formula, space group, system, method, mean isomer shift against CaSnO3 or SnO2 [mm/s]
CdSn2O2BrCl, Cm, 119Sn Mössbauer spectrum, r²SCAN+rVV10, 3.31